First-principles data

PbHgSeTe (P3m1)
functional: DFT (r2SCAN)
unit-cell volume (4 atoms): 148.8 Å³
volume per atom: 37.19 Å³

TiMo2TaSe8 (Pmm2)
functional: r²SCAN+rVV10
unit-cell volume: 256.6 Å³
number of formula units Z: 1
volume per atom: 21.39 Å³

FeCo<sub>2</sub>Te<sub>4</sub> (C2/m, No. 12)
functional: DFT (PBEsol)
unit-cell volume (14 atoms): 262.1 Å³
volume per atom: 18.72 Å³

AsNO (Cc, No. 9)
functional: DFT (PBEsol)
unit-cell volume: 181.9 Å³
number of atoms in the cell: 12
volume per atom: 15.16 Å³

perovskite BaZrS<sub>3</sub> (Pnma, No. 62)
functional: rVV10
unit-cell volume: 509.6 Å³
number of atoms in the cell: 20

NiNbF6 (P-1)
functional: r²SCAN+U
unit-cell volume (Z = 1): 106.3 Å³

SnPt<sub>3</sub>Te<sub>8</sub> (P-3m1, No. 164)
functional: MACE-MPA-0 (machine-learned potential)
unit-cell volume (12 atoms): 324.4 Å³

W<sub>3</sub>TaSi<sub>5</sub> (Cm, No. 8)
functional: MACE-MPA-0 (machine-learned potential)
unit-cell volume: 260.7 Å³
number of atoms in the cell: 18